According to PBEsol, quasi-harmonic to first order, at constant pressure, with the electrons' part, if any, HoIrGe2 (Immm) has a heat capacity at constant pressure at 300 K by PBEsol of 97.2 J/(mol K). According to PBEsol, quasi-harmonic to first order, at constant pressure, with the electrons' part, if any, CuSi$_{2}$P$_{3}$ (Imm2) has a heat capacity at constant pressure at 300 K by PBEsol of 124.8 J/(mol K). At the PBEsol, quasi-harmonic to first order, at constant pressure, with the electrons' part, if any level, Yb$_{2}$NiAg$_{2}$Zn$_{4}$ (Cm) shows a heat capacity at constant pressure at 300 K by PBEsol of 231.3 J/(mol K). According to PBEsol, quasi-harmonic to first order, at constant pressure, with the electrons' part, if any, Li$_{6}$AuZn (Fm$\bar{3}$m) has a heat capacity at constant pressure at 300 K by PBEsol of 187.2 J/(mol K). At the PBEsol, quasi-harmonic to first order, at constant pressure, with the electrons' part, if any level, Tm$_{4}$IrHg$_{3}$ (P4/mmm) shows a heat capacity at constant pressure at 300 K by PBEsol of 204.0 J/(mol K). At the PBEsol, quasi-harmonic to first order, at constant pressure, with the electrons' part, if any level, Nb5B3C (Cmcm) shows a heat capacity at constant pressure at 300 K by PBEsol of 175.5 J/(mol K). According to PBEsol, quasi-harmonic to first order, at constant pressure, with the electrons' part, if any, Nd$_{4}$N$_{3}$S (Pm$\bar{3}$m) has a heat capacity at constant pressure at 300 K by PBEsol of 188.0 J/(mol K). At the PBEsol, quasi-harmonic to first order, at constant pressure, with the electrons' part, if any level, Tm4RhHg3 (P4/mmm) shows a heat capacity at constant pressure at 300 K by PBEsol of 206.4 J/(mol K). According to PBEsol, quasi-harmonic to first order, at constant pressure, with the electrons' part, if any, Pd$_{2}$SbTe (P$\bar{6}$m2) has a heat capacity at constant pressure at 300 K by PBEsol of 100.8 J/(mol K). According to PBEsol, quasi-harmonic to first order, at constant pressure, Yb$_{2}$NiCu (Amm2) has a heat capacity at constant pressure at 300 K by PBEsol of 102.8 J/(mol K). According to PBEsol, quasi-harmonic to first order, at constant pressure, with the electrons' part, if any, Hf$_{3}$Ta$_{2}$Ga$_{3}$H (P6$_{3}$/mcm) has a heat capacity at constant pressure at 300 K by PBEsol of 210.6 J/(mol K). According to PBEsol, quasi-harmonic to first order, at constant pressure, with the electrons' part, if any, Tl$_{2}$ThSnTe$_{4}$ (C2/m) has a heat capacity at constant pressure at 300 K by PBEsol of 202.4 J/(mol K). According to PBEsol, quasi-harmonic to first order, at constant pressure, L21 Ru$_{2}$NbAl has a heat capacity at constant pressure at 300 K by PBEsol of 91.6 J/(mol K). At the PBEsol, quasi-harmonic to first order, at constant pressure, with the electrons' part, if any level, Ba$_{4}$Bi$_{2}$O (I4mm) shows a heat capacity at constant pressure at 300 K by PBEsol of 172.9 J/(mol K). At the PBEsol, quasi-harmonic to first order, at constant pressure, with the electrons' part, if any level, Th$_{2}$Ir$_{2}$In (P4/mbm) shows a heat capacity at constant pressure at 300 K by PBEsol of 127.5 J/(mol K). According to PBEsol, quasi-harmonic to first order, at constant pressure, with the electrons' part, if any, Th$_{5}$Sb$_{4}$ (P6$_{3}$/mcm) has a heat capacity at constant pressure at 300 K by PBEsol of 227.7 J/(mol K). At the PBEsol, quasi-harmonic to first order, at constant pressure level, SrHf(BO3)2 (R-3) shows a heat capacity at constant pressure at 300 K by PBEsol of 165 J/(mol K). According to PBEsol, quasi-harmonic to first order, at constant pressure, Li$_{2}$Si$_{2}$O$_{5}$ (P2/c) has a heat capacity at constant pressure at 300 K by PBEsol of 145.8 J/(mol K). In experiments on Li2Si2O5 (phase not stated), the heat capacity is 138.07 J/(mol K) (298.15 K). According to PBEsol, quasi-harmonic to first order, at constant pressure, with the electrons' part, if any, Ca$_{4}$Pd$_{7}$Ge$_{6}$ (Im$\bar{3}$m) has a heat capacity at constant pressure at 300 K by PBEsol of 422 J/(mol K). According to PBEsol, quasi-harmonic to first order, at constant pressure, with the electrons' part, if any, Th$_{3}$Bi$_{4}$ (I$\bar{4}$3d) has a heat capacity at constant pressure at 300 K by PBEsol of 175.7 J/(mol K). At the PBEsol, quasi-harmonic to first order, at constant pressure, with the electrons' part, if any level, Ni$_{2}$Ga$_{3}$ (P$\bar{3}$m1) shows a heat capacity at constant pressure at 300 K by PBEsol of 120.5 J/(mol K). At the PBEsol, quasi-harmonic to first order, at constant pressure, with the electrons' part, if any level, Y3Ir (Pnma) shows a heat capacity at constant pressure at 300 K by PBEsol of 101.2 J/(mol K). At the PBEsol, quasi-harmonic to first order, at constant pressure, with the electrons' part, if any level, Zr$_{4}$RuOsSi$_{4}$ (Cm) shows a heat capacity at constant pressure at 300 K by PBEsol of 227 J/(mol K). At the PBEsol, quasi-harmonic to first order, at constant pressure, with the electrons' part, if any level, B1 LaSb shows a heat capacity at constant pressure at 300 K by PBEsol of 49.6 J/(mol K).